{"compound": "Ag2O3", "space_group": "Fdd2", "method": "HSE06", "computed band gap [eV]": 1.95}